PET-OMat-S (machine-learned potential) predicts that TaMoRhPt (space group Pmmm) has a volume of the conventional unit cell of 62.22 Å³, a number of formula units Z of 1 and a volume per atom of 15.56 Å³.